DFT results

hexagonal AcCl3(10-10) grown on hexagonal PrBr3(10-10) / r2SCAN+rVV10 with HSE06 band edges (remark: 4f levels left out) / valence offset (film less substrate) -1.09 eV / conduction offset (film less substrate) 0.88 eV
cubic Ca3SnO(100) grown on NaCl-type HoN(100) / r2SCAN+rVV10 with HSE06 band edges (remark: 4f levels left out) / valence offset (film less substrate) 1.71 eV / conduction offset (film less substrate) 1.12 eV
tetragonal InGaAs2(001) [zincblende (100)] grown on cubic CdS(100), coincidence cell 2 / r2SCAN+rVV10 with HSE06 band edges (remark: not checked against measurements) / valence offset (film less substrate) 1.19 eV / conduction offset (film less substrate) -0.36 eV
cubic SrO(100) grown on rhombohedral BaGeF6(10-10) / r2SCAN+rVV10 with HSE06 band edges / valence offset (film less substrate) 4.90 eV / conduction offset (film less substrate) 1.12 eV
Ia-3 Pr2O3(110) on Fd-3m Si(110) / r2SCAN+rVV10 with HSE06 band edges (remark: 4f levels left out) / valence offset (film less substrate) -3.17 eV / conduction offset (film less substrate) 0.762 eV [measured: the interface of Si with Pr2O3: valence band offset = 1.1 eV (Si's edge is the higher, film, XPS), conduction band offset = 1.1 eV (Pr2O3's edge is the higher)]
orthorhombic CaB2O4(001) grown on cubic SrCl2(110) / r2SCAN+rVV10 with HSE06 band edges / valence offset (film less substrate) 0.17 eV / conduction offset (film less substrate) 0.74 eV
monoclinic PbTi3O7(001) grown on cubic BeS(111)B / r2SCAN+rVV10 with HSE06 band edges / valence offset (film less substrate) -1.36 eV / conduction offset (film less substrate) -2.15 eV
tetragonal AlGaAs2(001) [zincblende (100)] grown on cubic ZnSe(100), coincidence cell 2 / r2SCAN+rVV10 (remark: not checked against measurements) / valence offset (film less substrate) 0.31 eV / conduction offset (film less substrate) -0.09 eV